First-principles data

| formula | space group | system | functional | remark | zero-phonon line (ZPL) for electron capture at q = -2 [eV] | lattice reorganization energy λ (e⁻ capture, initial q = -2) [eV] | mean energy of the phonons coupled to electron capture by a center of charge -2 [meV] | lower bound on the Huang–Rhys factor S for electron capture in charge state -2 | classical electron capture barrier for charge state -2 [eV] |
|---|---|---|---|---|---|---|---|---|---|
| tetragonal MoAl2O6 | P42/mnm, No. 136 | Sm_{Mo} center | r2SCAN with HSE06 band edges | further charges may be stable | 1.11 | 0.64 | 67 | 9.7 | 0.09 |